Interstitial Sc in 2H-CuScO2 in P63/mmc was studied in HSE06 (remark: further charges may be stable), where its transition level above valence band (-1/-3) equals 2.97 eV and its transition level below conduction band (-1/-3) equals 0.70 eV.

Mg4AuSn2 in Cmmm was studied in r²SCAN, where its resistivity times mean free path along worst axis equals 17.0 ×10⁻¹⁶ Ω m².

Sc3PtGe3 in C2/m was studied in r²SCAN, where its colour CIELAB (L*) equals 73, its colour CIELAB (a*) equals 1, its colour CIELAB (b*) equals -2 and its colour CIELAB (C*) equals 2.

IrPd4Pt19Cu8 in Cmmm was studied in r²SCAN, where its density equals 17.46 g/cm³, its energy above competing phases equals 9 meV/atom, its cohesive energy equals 5.20 eV/atom and its states at Fermi level equals 0.79 per eV per atom.

TlPuTeO6 in C2/m was studied in r²SCAN, where its mean electron mass equals 3.10 m_e.

Within r2SCAN with HSE06 band edges, a cobalt atom occupying a tantalum lattice site in Bi7Ta3O18 in P1 (site 1a at 0.19 0.84 0.19, in the growth that favours it most) (remark: further charges may be stable) is found to have a formation energy with Fermi level at valence band top (charge 0) of 2.94 eV, a formation energy with Fermi level at valence band top (charge -1) of 3.05 eV, a formation energy with Fermi level at valence band top (charge -2) of 3.96 eV and a formation energy with Fermi level at valence band top (charge -3) of 5.89 eV.

Within derived from HSE06, and from the study of doping limits (r2SCAN+rVV10, against HSE06's band edges), Ga3AsS3 in Pmn21 is found to have a span between the two doping limits of 0.87 eV.

Within r²SCAN, Sc2Ru3RhAl4 in Amm2 is found to have an energy of formation of -0.81 eV/atom.

BaAu2SiTe4 in I222 (at 300 K) was studied in r2SCAN+rVV10, where its frequency below which heat is carried in 100 nm grains (50%) equals 29 cm-1 and its frequency below which heat is carried in 100 nm grains (90%) equals 74 cm-1.

BiAs3 in R-3m was studied in r2SCAN+rVV10, where its electrons per atom (filled shells, As 4p) equals 3.3 and its band centre from the Fermi level (filled shells, As 4p) equals -3.77 eV.

Nb2Rh2Pd in C2/m was studied in r²SCAN, where its mean Bader charge (Nb) equals 1.16 e, its mean Bader charge (Rh) equals -0.82 e and its mean Bader charge (Pd) equals -0.67 e.

Within r2SCAN+rVV10, SmYS2I2 in Pmm2 is found to have an electron mass within layers of 0.97 m_e, an electron density of states mass of 1.7 m_e, an effective density of conduction states at 300 K of 5.6e+19 per cm³, a distance to the next conduction band of 0.07 eV, a hole mass of 1.1 m_e and a hole mass within layers of 1.4 m_e.

Within r²SCAN, Sc4PtCu2Zn in R-3m is found to have a wavelength (dip in reflectance) of 400 nm and a reflectance (dip in reflectance) of 32 %.

RhPd2Zn3Ga3 in P-62m was studied in r²SCAN, where its permittivity at 633 nm (ε1) equals -4.2 and its permittivity at 633 nm (ε2) equals 16.

Within r²SCAN, Ta3Al2C in P4132 is found to have a mean phonon frequency (Ta) of 145 cm-1, a mean phonon frequency (Al) of 301 cm-1 and a mean phonon frequency (C) of 610 cm-1.

Within r²SCAN, the 193Ir Mössbauer spectrum of HfZr2Ir2In3 in Amm2 is found to have an isomer shift against Ir metal (Ir) of 1.59 mm/s.